Simulation summary

Formula  Space group  Functional  Remark  Result
Bi3O4Cl  C2/c  r2SCAN+D3  -  conventional cell volume (Z = 4) 595.8 Å³
Ag2TiCl6  P-31m  r2SCAN+rVV10  -  unit-cell volume (Z = 1) 200.2 Å³; volume per atom 22.24 Å³
Cu9Ta16O48  Fmmm  r²SCAN  -  unit cell volume 3413 Å³; number of atoms in the cell 292
Al2GeO  I-42d  r²SCAN  -  conventional cell volume 251.6 Å³; number of formula units Z 4; volume per atom 15.72 Å³
Pb2SnGeP4  I-4  GGA-PBEsol  -  unit-cell volume 391.4 Å³; number of formula units Z 2
SrY2H8  P4/mmm  mBEEF  -  unit cell volume (11 atoms) 167.1 Å³; volume per atom 15.19 Å³
BeCdSeS  Pmm2  LDA  -  volume of the conventional unit cell 79.56 Å³; number of formula units Z 1
MgZn2N2  P-3m1  r2SCANh  -  conventional cell volume (Z = 1) 54.00 Å³; volume per atom 10.80 Å³
TiPtAu  P4/nmm  HSE  -  unit cell volume (Z = 2) 96.37 Å³; volume per atom 16.06 Å³
CdRuNi2C  P4/mmm  GGA-PBEsol  -  unit cell volume (5 atoms) 59.08 Å³
Ac2UO6  Immm  r²SCAN  -  volume of the conventional unit cell (18 atoms) 273.2 Å³
CrCo7  P-6m2  r²SCAN  -  conventional cell volume 86.88 Å³; number of atoms in the cell 8
bismuth oxyiodate  Pca2_1  rev-vdW-DF2  -  unit cell volume (24 atoms) 358.6 Å³
DyYFe2O6  Pmc2_1  PBE+U  -  unit cell volume 230.6 Å³; number of formula units Z 2
CdHgZnTe3  P3m1  GGA-PBE  -  unit cell volume 208.0 Å³; number of atoms in the cell 6
K2Na2HgAs2  R-3m  LDA  -  unit cell volume (hexagonal axes, 21 atoms) 644.5 Å³; volume per atom 30.69 Å³
RbSrCl3  Pnma  GGA-PBEsol  -  cell volume V 650.8 Å³; number of formula units Z 4
Sc2NiPtAs2  Pm  r²SCAN  -  unit cell volume (Z = 4) 426.0 Å³; volume per atom 17.75 Å³
La4Mg2CuCd  P4/mmm  r²SCAN  -  volume of the conventional unit cell (8 atoms) 234.3 Å³
CrNi7  P4/mmm  r²SCAN  doubtful  unit cell volume (Z = 1) 86.45 Å³
La2CdO2  I4/mmm  vdW-DF-cx  -  volume of the conventional unit cell (Z = 2) 221.2 Å³
Mn3Co4Ge  I4/mmm  r²SCAN  -  cell volume V (Z = 2) 183.8 Å³
Sr2AlTaO6  C2/m  GGA-PBEsol  -  unit cell volume (20 atoms) 236.1 Å³
SrSnF4  P4/nmm  rev-vdW-DF2  -  conventional cell volume 191.1 Å³; number of atoms in the cell 12